We ran DFT (r2SCAN) on cubic RhAsS (P2₁3, cubic) and found that its heat capacity Cv at 50 K is 8.1 J/(mol K), its heat capacity Cv at 100 K is 30.9 J/(mol K), its heat capacity Cv at 200 K is 57.0 J/(mol K), its heat capacity Cv at 298 K is 65.7 J/(mol K), its heat capacity Cv at 600 K is 72.3 J/(mol K) and its heat capacity Cv at 1000 K is 73.8 J/(mol K).

When tetragonal Y₂CuAg (P4/mmm, tetragonal) is calculated with DFT (r2SCAN), the energy above the ground-state hull is 29 meV per atom, the cohesive energy is 4.00 eV atom⁻¹, the density of states at the Fermi level is 0.56 per eV per atom, the unrenormalised electronic heat capacity coefficient is 5.24 mJ/(mol K²) and the crystal density is 6.47 g/cm3.

When FeGaB metallic glass (atomic ratio Fe:Ga:B = 59:6:35) is calculated with DFT (r2SCAN) (remark: a learned potential made the glass), the phonon entropy at room temperature is 2.63 k_B per atom and the E_ZPE is 57.9 meV per atom.

We ran PBEsol+DMFT on tetragonal Ti₄WCu₃ (P4/mmm, tetragonal) and found that its electronic specific-heat coefficient γ is 47.576 mJ/(mol K²).

We ran r²SCAN+rVV10 on cubic neodymium monotelluride (NdTe) (Fm3̄m, cubic) and found that its vibrational entropy S_vib at T = 50 K is 18.8 J/(mol K), its vibrational entropy S_vib at T = 100 K is 43.2 J/(mol K), its vibrational entropy S_vib at T = 200 K is 74.4 J/(mol K), its vibrational entropy S_vib at T = 298 K is 93.6 J/(mol K), its vibrational entropy S_vib at T = 600 K is 128.0 J/(mol K) and its vibrational entropy S_vib at T = 1000 K is 153.4 J/(mol K). Experiment gives NdTe (Fm-3m) a standard entropy of 23.3 cal/(mol K) (298 K).

When pyrochlore Lu₂V₂O₇ (Fd3̄m, cubic) is calculated with harmonic phonons (r²SCAN+U, with PBEsol+U's Born charges), the r2SCAN+U top-to-bottom frequency ratio of the first phonon gap (1 if gapless) is 1.09, the zero-point vibrational energy (ZPVE) calculated with r2SCAN+U is 61.8 meV per atom, the S_vib (298 K, r2SCAN+U) is 245 J/(mol K) and the r2SCAN+U harmonic constant-volume heat capacity at 298 K is 216 J/(mol K).

We ran DFT (r2SCAN) on La5Ag4Al (P4/mmm) and found that its energy above the ground-state hull is 20 meV per atom, its cohesive energy is 3.76 eV atom⁻¹, its density of states at the Fermi level is 0.69 per eV per atom, its unrenormalised electronic heat capacity coefficient is 16.2 mJ/(mol K²) and its crystal density is 6.89 g/cm3.

We ran DFT (r2SCAN) on monoclinic ZrAu₃Zn₆ (P2₁/m, monoclinic) and found that its energy above the ground-state hull is 63 meV per atom, its cohesive energy is 2.71 eV atom⁻¹, its density of states at the Fermi level is 0.33 per eV per atom, its unrenormalised electronic heat capacity coefficient is 7.8 mJ/(mol K²), its crystal density is 10.73 g/cm3 and its ΔEf with SOC is -0.246 eV atom⁻¹.

When monoclinic BiP₅ (P2₁/m, monoclinic) is calculated with DFT (r2SCAN), the cohesive energy is 3.16 eV atom⁻¹, the density of states at the Fermi level is 0.03 per eV per atom, the unrenormalised electronic heat capacity coefficient is 0.42 mJ/(mol K²), the crystal density is 4.54 g/cm3 and the ΔEf with SOC is 0.071 eV atom⁻¹.

When cubic Cu₄AuSn (F4̄3m, cubic) is calculated with DFT (r2SCAN), the energy above the ground-state hull is 76 meV per atom, the cohesive energy is 3.68 eV atom⁻¹, the density of states at the Fermi level is 0.37 per eV per atom, the unrenormalised electronic heat capacity coefficient is 5.22 mJ/(mol K²), the crystal density is 11.14 g/cm3 and the ΔEf with SOC is 0.033 eV atom⁻¹.

We ran PBEsol+DMFT on tetragonal ScNbSi (P4/nmm, tetragonal) and found that its electronic specific-heat coefficient γ is 10.011 mJ/(mol K²).

When monoclinic YRu₃P₄ (P2₁/m, monoclinic) is calculated with PET-OMat, harmonic, on a structure that the potential relaxed and DFT didn't, the upper-to-lower edge frequency ratio of the lowest phonon band gap (machine-learning potential, 1 if no gap) is 1, the ZPE (MLIP) is 46.1 meV per atom and the vibrational entropy at 298 K by a learned potential is 197.6 J/(mol K).